Computed values

PtS2 (platinum disulphide) (P-3m1, trigonal); LDA; unit cell volume (Z = 1): 50.19 Å³; volume per atom: 16.73 Å³
tetragonal calcium titanium trioxide (I4/mcm, tetragonal); PBE; conventional cell volume (20 atoms): 229.8 Å³
CrHfP (P-62m, hexagonal); r2SCAN+rVV10; cell volume V (Z = 3): 126.2 Å³; volume per atom: 14.02 Å³
BiSnY4S2 (P2/m, monoclinic); HSE03; unit-cell volume: 206.1 Å³; number of formula units Z: 1
AlTa (P213, cubic); PBEsol; volume of the unit cell (8 atoms): 135.4 Å³
ScY2Li3Se6 (C2/m, monoclinic); r²SCAN; cell volume (Z = 2): 536.9 Å³
AgEuP (P63/mmc, hexagonal); r²SCAN; unit cell volume (6 atoms): 132.7 Å³
Sb3Ga2As5 (R3m, rhombohedral); r²SCAN (remark: doubtful: it relaxed to a cell whose proportions differ from the given one's by over 8%); unit-cell volume (hexagonal axes, 30 atoms): 942.3 Å³
Sr2Pt9Au8 (R-3m); r²SCAN; volume of the conventional unit cell (hexagonal axes): 1062 Å³; number of formula units Z: 3; volume per atom: 18.63 Å³
Cu6GaSb (Pmm2); r²SCAN; volume of the conventional unit cell: 106.5 Å³; number of formula units Z: 1; volume per atom: 13.31 Å³
Mg3Sb2As2P2 (Cmm2, orthorhombic); r²SCAN; unit-cell volume: 480.9 Å³; number of atoms in the cell: 18
Li2CsSbBr6 (R-3, rhombohedral); PET-MAD-S 1.6 (machine-learned potential); volume of the unit cell (hexagonal axes, 30 atoms): 1088 Å³; volume per atom: 36.28 Å³